Calculated properties

| crystal | symmetry | system | method | result |
|---|---|---|---|---|
| CrPt5 | P-62m | - | r²SCAN | shortest Pt–Pt bond length 2.74 Å; Cr–Pt nearest-neighbor distance 2.75 Å |
| CuLa3SiS7 | #173 | at 300 K | r²SCAN | lattice thermal conductivity along the a axis 2.3 W/m-K; LTC along the b-axis 2.3 W/m-K; lattice thermal conductivity κl in the c direction 3.3 W/m-K |
| Fe2Ge3 | #116 | - | BLYP | μ_spin(Fe) 0.89 Bohr magnetons |
| Co2ZrBSi | #107 | Pd-on-Co substitution, 1 in 10 | HSE | substitution energy 0.0 eV |